DFT results

According to r2SCAN, CaRh2As2 (I4/mmm) has a resistivity times mean free path along worst axis of 23.9 ×10⁻¹⁶ Ω m². At the r2SCAN level, LaIrPdSn2 (P4/nmm) shows a resistivity times mean free path along worst axis of 33.4 ×10⁻¹⁶ Ω m². According to r2SCAN, Ba2SrGa2 (Immm) has a resistivity times mean free path along worst axis of 38.4 ×10⁻¹⁶ Ω m². At the r2SCAN level, Ba4Ir (Fdd2) shows a resistivity times mean free path along worst axis of 61.2 ×10⁻¹⁶ Ω m² and a spin polarisation of current of 1 %. According to r2SCAN, CeYbS3 (Cmcm) has a resistivity times mean free path along worst axis of 246 ×10⁻¹⁶ Ω m². According to r2SCAN, Sr2PdGa5 (Cmcm) has a resistivity times mean free path along worst axis of 58.3 ×10⁻¹⁶ Ω m². At the r2SCAN level, Ca2AuSn2 (C2/m) shows a resistivity times mean free path along worst axis of 46.8 ×10⁻¹⁶ Ω m². At the r2SCAN level, Ba2MgAg6Al (R-3m) shows a resistivity times mean free path along worst axis of 30.5 ×10⁻¹⁶ Ω m². At the r2SCAN level, Ti2BiS (R-3m) shows a resistivity times mean free path along worst axis of 21.8 ×10⁻¹⁶ Ω m². At the r2SCAN level, Ni7Ge (P-6m2) shows a resistivity times mean free path along worst axis of 11.1 ×10⁻¹⁶ Ω m² and a spin polarisation of current of 52 %. At the r2SCAN level, Ba2Ag3AlSn4 (P-4m2) shows a resistivity times mean free path along worst axis of 54.8 ×10⁻¹⁶ Ω m². According to r2SCAN, Y2RuGa6 (P-3m1) has a resistivity times mean free path along worst axis of 19.7 ×10⁻¹⁶ Ω m². According to r2SCAN, Sc2HfZr (R3m) has a resistivity times mean free path along worst axis of 26.7 ×10⁻¹⁶ Ω m² and a spin polarisation of current of 2 %. At the r2SCAN level, PdAgAl2 (P4/mmm) shows a resistivity times mean free path along worst axis of 13.0 ×10⁻¹⁶ Ω m². At the r2SCAN level, W5Mo4Cr (P4/mmm) shows a resistivity times mean free path along worst axis of 10.1 ×10⁻¹⁶ Ω m². At the r2SCAN level, Sc8Ni2In (C2/m) shows a resistivity times mean free path along worst axis of 105 ×10⁻¹⁶ Ω m².